Simulation summary

At the r2SCAN level, the 193Ir Mössbauer spectrum of AgIrO₆Sr₂ in P-1 shows a δIS (Ir, rel. to Ir metal) of 0.95 mm/s.
At the AM05 level, InAlP2 in P-4m2 (+1% biaxial strain in the (001) plane) shows a mean atomic volume of 23.0 Å^3/atom.